{"formula": "CaV2Ga4", "sg": "No. 139", "xc": "PET-OMAD-S (machine-learned potential)", "unit-cell volume (Z = 2) [Å³]": 222.4}